Simulation summary

Crystal; Space group; System; Functional; Remark; Result
Rb3Na2I5; Immm, no. 71; -; SevenNet-l3i5+D3(BJ) (machine-learned potential); -; "Voigt–Reuss–Hill shear modulus 6.56 GPa; E_Hill 17.10 GPa; Poisson's ratio νH in the Hill approximation 0.304; polycrystalline P-wave velocity 2.454 km s⁻¹; vt (polycrystal) 1.302 km s⁻¹; Debye temperature ΘD from the average sound velocity 126.4 K"
WTi3C4; Amm2; -; PET-OMAD-S (machine-learned potential); -; "Voigt–Reuss–Hill shear modulus 56.47 GPa; E_Hill 153.5 GPa; Poisson's ratio νH in the Hill approximation 0.359; polycrystalline P-wave velocity 6.500 km s⁻¹; vt (polycrystal) 3.047 km s⁻¹; Debye temperature ΘD from the average sound velocity 436.4 K"
NaSbSe2; C2/c, no. 15; -; PBEsol; -; "Voigt–Reuss–Hill shear modulus 16.43 GPa; E_Hill 40.34 GPa; Poisson's ratio νH in the Hill approximation 0.228; polycrystalline P-wave velocity 3.083 km s⁻¹; vt (polycrystal) 1.830 km s⁻¹; Debye temperature ΘD from the average sound velocity 204.7 K"
BaMgGa3; I-4m2, no. 119; -; PET-OMAD-S (machine-learned potential); -; "Voigt–Reuss–Hill shear modulus 26.90 GPa; E_Hill 66.55 GPa; stiffness matrix element C11 67.03 GPa; stiffness matrix element C12 29.30 GPa; stiffness matrix element C13 29.38 GPa; stiffness matrix element C33 69.77 GPa"
chalcopyrite CdSnSb2; -; -; WC; -; "Voigt–Reuss–Hill shear modulus 17.56 GPa; E_Hill 46.31 GPa; stiffness matrix element C11 57.89 GPa; stiffness matrix element C12 35.75 GPa; stiffness matrix element C13 34.51 GPa; stiffness matrix element C33 57.68 GPa"
Pt2CuAl5; Pm, no. 6; -; MACE-MPA-0 (machine-learned potential); doubtful: it relaxed to a cell whose proportions differ from the given one's by over 8%; "Voigt–Reuss–Hill shear modulus 36.12 GPa; E_Hill 99.47 GPa; Poisson's ratio νH in the Hill approximation 0.377; polycrystalline P-wave velocity 4.703 km s⁻¹; vt (polycrystal) 2.091 km s⁻¹; Debye temperature ΘD from the average sound velocity 286.2 K"
Al3BP2As2; Pmm2, no. 25; -; GFN1-xTB (tight binding); -; "Voigt–Reuss–Hill shear modulus 32.92 GPa; E_Hill 87.23 GPa; Poisson's ratio νH in the Hill approximation 0.325; empirical-model Hv 4.970 GPa; polycrystalline P-wave velocity 6.207 km s⁻¹; vt (polycrystal) 3.159 km s⁻¹"
AgIn2BiI6; R3, no. 146; -; PET-MAD-S 1.6 (machine-learned potential); -; "Voigt–Reuss–Hill shear modulus 3.09 GPa; E_Hill 8.76 GPa; stiffness matrix element C11 23.88 GPa; stiffness matrix element C12 18.62 GPa; stiffness matrix element C13 13.66 GPa; stiffness matrix element C33 18.99 GPa"
Pb2ZnNSb; P21/m; -; SevenNet-0 (machine-learned potential); -; "Voigt–Reuss–Hill shear modulus 4.96 GPa; E_Hill 13.98 GPa; Poisson's ratio νH in the Hill approximation 0.409; polycrystalline P-wave velocity 2.038 km s⁻¹; vt (polycrystal) 0.799 km s⁻¹; Debye temperature ΘD from the average sound velocity 90.66 K"
HgAlSI; P3m1, no. 156; -; PET-MAD-S 1.6+D3(BJ) (machine-learned potential); -; "Voigt–Reuss–Hill shear modulus 11.73 GPa; E_Hill 30.19 GPa; stiffness matrix element C11 70.86 GPa; stiffness matrix element C12 22.95 GPa; stiffness matrix element C13 6.65 GPa; stiffness matrix element C33 27.36 GPa"
HfZrPd4; F-43m; -; MACE-MPA-0 (machine-learned potential); -; "Voigt–Reuss–Hill shear modulus 59.34 GPa; E_Hill 158.6 GPa; stiffness matrix element C11 214.2 GPa; stiffness matrix element C12 134.7 GPa; stiffness matrix element C44 77.66 GPa; Poisson's ratio νH in the Hill approximation 0.336"
BeZn2; I4/mmm, no. 139; -; PET-OMat-S (machine-learned potential); -; "Voigt–Reuss–Hill shear modulus 13.59 GPa; E_Hill 38.69 GPa; stiffness matrix element C11 115.2 GPa; stiffness matrix element C12 75.77 GPa; stiffness matrix element C13 58.90 GPa; stiffness matrix element C33 137.9 GPa"
Sc5RhAu4; P4/mmm, no. 123; -; PET-OMat-S (machine-learned potential); -; "Voigt–Reuss–Hill shear modulus 34.32 GPa; E_Hill 93.19 GPa; stiffness matrix element C11 136.2 GPa; stiffness matrix element C12 94.56 GPa; stiffness matrix element C13 95.79 GPa; stiffness matrix element C33 137.6 GPa"
AgAuHg2S2; P-1, no. 2; -; PBEsol; -; "Voigt–Reuss–Hill shear modulus 6.09 GPa; E_Hill 17.17 GPa; Poisson's ratio νH in the Hill approximation 0.410; polycrystalline P-wave velocity 2.074 km s⁻¹; vt (polycrystal) 0.808 km s⁻¹; Debye temperature ΘD from the average sound velocity 96.11 K"
CsRb3Gd4S8; R-3m, no. 166; on the lattice of CsRb3Gd4Se8; PBEsol; -; "Voigt–Reuss–Hill shear modulus 19.30 GPa; E_Hill 46.26 GPa; stiffness matrix element C11 61.57 GPa; stiffness matrix element C12 12.51 GPa; stiffness matrix element C13 7.77 GPa; stiffness matrix element C33 52.07 GPa"
NbCr5; Cmmm, no. 65; -; PET-OMat-S (machine-learned potential); -; "Voigt–Reuss–Hill shear modulus 91.46 GPa; E_Hill 239.0 GPa; Poisson's ratio νH in the Hill approximation 0.306; polycrystalline P-wave velocity 6.536 km s⁻¹; vt (polycrystal) 3.453 km s⁻¹; Debye temperature ΘD from the average sound velocity 492.2 K"